r2SCAN+U+rVV10 run on Rb₃TiBr₆ in P2₁/c finished: energy above the ground-state hull = 18 meV/atom, calculated density = 3.67 g cm⁻³